We ran r²SCAN+rVV10 on C19H12CoN4O4 in No. 9 and found that its m_h* (10° from c) is 21 m_e.
We ran DFT-r2SCAN on ErNiGe in No. 62 and found that its unscreened Drude plasma frequency ħω_p is 3.69 eV, its lowest principal unscreened plasma frequency is 3.26 eV, its lowest plasmon energy is 16.31 eV, its absorptance averaged over the solar spectrum in the opaque limit is 51 %, its visible light transmission (VLT) through a 10 nm film is 32 % and its width of the hyperbolic frequency range is 0.00 eV.
When CuFeRhO4 in No. 20 is calculated with r²SCAN+U, the energy above the ground-state hull is 41 meV/atom and the calculated density is 6.40 g/cm³.
We ran r²SCAN + spin-orbit coupling on n-type carriers in Hg2CdZnS4 in No. 121 (remark: The undoped crystal's own electrons and holes change the coefficient by 10 μV/K or more up to 10¹⁸ per cm³ at 900 K, and the second set's often at heavier doping and lower temperature too. Those values hang on the gap, and on giving electrons and holes the same relaxation time. r2SCAN usually makes a gap too narrow. HSE06 gives these bands a gap of 1.38 eV) and found that its S at carrier concentration 1e+18 cm⁻³ and T = 300 K is -205 uV/K, its S at carrier concentration 1e+19 cm⁻³ and T = 300 K is -69 uV/K and its S at carrier concentration 1e+20 cm⁻³ and T = 300 K is -22 uV/K.
When Sr2Gd2Ge2O in No. 139 is calculated with DFT-r2SCAN, the average volume per atom is 26 Å³/atom.
We ran HSE06 + spin-orbit coupling on free holes in scandium niobate in No. 30 (remark: The holes are so heavy that they may hop rather than move in bands, which the calculation assumes) and found that its S at carrier concentration 1e+18 cm⁻³ and T = 300 K is 767 uV/K, its S at carrier concentration 1e+19 cm⁻³ and T = 300 K is 569 uV/K, its S at carrier concentration 1e+20 cm⁻³ and T = 300 K is 371 uV/K and its S at carrier concentration 1e+21 cm⁻³ and T = 300 K is 179 uV/K.
We ran DFT-r2SCAN on BaPt2Sb2 in C2/m and found that its theoretical electronic band gap E_g with SOC included is 0.00 eV. Experiment gives it a band gap of 0 eV (monoclinic variant of CaBe2Ge2 type, a metal, no gap).
We ran r²SCAN with HSE06 band edges on a substitutional chromium impurity at the calcium site in CaAgP in No. 189 and found that its (1-/0) thermodynamic transition level above the valence band edge is 0.12 eV and its (1-/0) thermodynamic transition level below the conduction band edge is 0.04 eV.
We ran r²SCAN+rVV10 on ZrTiTe4 in No. 10 and found that its absorptive part of the interband relative permittivity at 0.5 eV is 5.5, its absorptive part of the interband relative permittivity at 0.75 eV is 17, its absorptive part of the interband relative permittivity at 1 eV is 23, its absorptive part of the interband relative permittivity at 1.25 eV is 24, its absorptive part of the interband relative permittivity at 1.5 eV is 18 and its absorptive part of the interband relative permittivity at 2 eV is 6.9.
We ran r²SCAN with HSE06 band edges on a native silicon interstitial in C-type lutetium pyrosilicate (remark: further charges may be stable) and found that its (2-/0) thermodynamic transition level above the valence band edge is 5.26 eV and its (2-/0) thermodynamic transition level below the conduction band edge is 1.27 eV.
We ran DFT-r2SCAN on Sr2LaNpO6 in No. 14 and found that its valence-band separation E_v1 − E_v2 within the VBM spin channel is 0.00 eV.
When Cs2AuIrCl6 in Fm-3m is calculated with SCAN (remark: doubtful: it includes the strain energy of another functional's geometry), the formation energy from the elements is -1.2 eV/atom.
When BaLaPd2Ga2 in P-3m1 is calculated with DFT-r2SCAN, the Pd 4d orbital occupancy per atom is 9.3, the occupied Pd 4d band center relative to the Fermi level is -3.21 eV, the Ga 4s orbital occupancy per atom is 1.4, the occupied Ga 4s band center relative to the Fermi level is -6.24 eV, the Ga 4p orbital occupancy per atom is 2.2 and the occupied Ga 4p band center relative to the Fermi level is -2.00 eV.
We ran DFT-r2SCAN on Pt2SnSb in No. 51 and found that its width of the hyperbolic frequency range is 0.00 eV and its avg. Im ε_inter for λ from 800 to 2500 nm is 38.
We ran DFT-r2SCAN on CaHf2Zr3N6 in No. 12 and found that its mean Bader charge on calcium atoms is 1.35 e, its mean Bader charge on hafnium atoms is 2.16 e, its mean Bader charge on zirconium atoms is 2.01 e and its mean Bader charge on nitrogen atoms is -1.95 e.
When RbIn(SO4)2 in No. 12 is calculated with DFT-r2SCAN, the formation energy from the elements is -1.8 eV/atom.
We ran r²SCAN+SOC on the (101) surface of Ti5ZnSb2 in I4/mcm (4.6 Å film) (remark: doubtful: it includes the strain energy of another functional's geometry) and found that its γ_surf is 1.5 J/m².
We ran DFT-PBEsol on a substitutional ruthenium impurity at the cobalt site (site 1 of 4) in Sc3Co8Sn in No. 156 (substitution level 1/24) and found that its substitution energy is 0.0 eV.
We ran DFT-r2SCAN on Y2Ga2Ge in No. 12 and found that its CIE 1976 lightness is 75, its CIELAB red-green coordinate a* is 0.00, its CIELAB b* (+ yellow, − blue) is 1 and its C* (CIELAB color) is 1.
We ran DFT-r2SCAN on Sc3Ga2Al2N7 in No. 166 and found that its harmonic average of the effective mass of holes over crystal directions is 0.582 m_e.
We ran DFT-r2SCAN on the (11-20) surface of V4GaGeC2 in P-6m2 (5.9 Å film) and found that its work function Φ is 4.0 eV.
When RbK2NpBr6 in No. 14 is calculated with r²SCAN+U, the magnetic moment per atom is 0.4 μ_B/atom.
We ran r²SCAN with HSE06 band edges on an oxygen vacancy in magnesium orthotellurate in No. 148 (site (0.03, 0.2, 0.4), multiplicity 18, Wyckoff letter f) (remark: further charges may be stable) and found that its emission bandwidth at 300 K for hole capture by a center of charge 0 is 0.68 eV.
We ran DFT-r2SCAN on LaPtSbO6 in P312 and found that its calculated density is 7.293 g/cm³, its avg. NN distance r_NN is 2.051 Å, its a is 5.279 Å, its c-axis length is 5.206 Å and its avg. NN distance at the Pt site (6 neighbors) is 2.022 Å.